Simulation summary

crystal, space group, case, functional, remark, result
ZrSe2, P21/m, -, r²SCAN, -, electron effective mass 0.43 mₑ
BiInSe2, R3m, -, r2SCAN+SOC, "The undoped crystal's own electrons and holes change the coefficient by 10 μV/K or more up to 10¹⁸ per cm³ at 300 K, up to 10¹⁹ at 600 K and up to 10²⁰ at 900 K, and the second set's often at heavier doping and lower temperature too. Those values hang on the gap, and on giving electrons and holes the same relaxation time. r2SCAN usually makes a gap too narrow. HSE06 gives these bands a gap of 0.20 eV", thermoelectric power of the undoped crystal at 300 K 5 μV K⁻¹; thermoelectric power of the undoped crystal at 600 K 28 μV K⁻¹; thermoelectric power of the undoped crystal at 900 K 32 μV K⁻¹
C5H7N3S, P21/c, -, r2SCAN+rVV10, -, EFG Vzz (S) -21.4 ×10²¹ V/m²; S-site field-gradient asymmetry parameter 0.87; absolute value of eQV_zz/h at the sulfur nucleus 35.9 MHz; highest NQR transition frequency for S 20.1 MHz
NiGeS, Pca21, -, r2SCAN+SOC, -, VB spin splitting 10 meV; spin-orbit-induced spin splitting in the conduction band 14 meV
Y2MnFeSi2, P-4m2, -, r²SCAN, -, EFG Vzz (Y) 0.99 ×10²¹ V/m²; Y-site field-gradient asymmetry parameter 0.83; EFG Vzz (Mn) 0.72 ×10²¹ V/m²; Mn-site field-gradient asymmetry parameter 0.29; absolute value of eQV_zz/h at the manganese nucleus 5.76 MHz; highest NQR transition frequency for Mn 1.70 MHz
Ca3N, P63/mcm, "neutral hydrogen at an interstitial site, 24-atom cell, Ca-rich", SOGGA, doubtful: it includes the strain energy of another functional's geometry, formation energy E_f -0.61 eV
MoWGe4, Cmmm, at 8 GPa, GGA-PBEsol, -, mean atomic volume 14.3 Å³/atom
MgPt2B, P6222, -, r²SCAN, -, N(EF) 0.38 per eV per atom
Rb2PoS3, P21/c, -, r2SCAN+rVV10, -, average Rb Bader charge 0.82 e; average Po Bader charge 1.29 e; average S Bader charge -0.97 e
Be2Hg3SSe4, I-4m2, -, GGA-PBEsol, -, theoretical energy gap 0.00 eV
CuAu2AsTe4, I-42m, -, HSE06, without LO-TO splitting, highest phonon wavenumber at q = 0 (without LO–TO splitting) 200 cm-1
ZrRh4Zn2Al, P4/mmm, -, r²SCAN, -, ħω_p 4.0 eV; r.m.s. band velocity at the Fermi level 0.59 ×10⁶ m/s; ω_log 17 meV; ħω̄_2 21 meV; EPC constant λ × second moment of the phonon energy ⟨ω²⟩ 53 meV²; median phonon energy weighted by α²F(ω)/ω 17 meV
CsVS2O8, C2/m, -, GGA-PBEsol, -, magnetic moment 0.17 μB/atom
TiRu2IrCo4, C2/m, "neutral vacant titanium site, 32-atom cell", r²SCAN, -, density of electronic states g(E) within roughly 0.4 eV on either side of the Fermi level 0.932 states/eV per atom; DOS spin polarization near EF -29.59 %; largest local magnetic moment (spin contribution) 1.890 Bohr magnetons
Sr2MgPd4In3, P-4m2, -, r²SCAN, -, imaginary part of the interband dielectric function at 3 eV 5.9; imaginary part of the interband dielectric function at 5 eV 4.1
Tl2PtCl4Br2(101) surface, I4/mmm, 5.7 Å film, r²SCAN, -, γ_surf 0.08 J/m²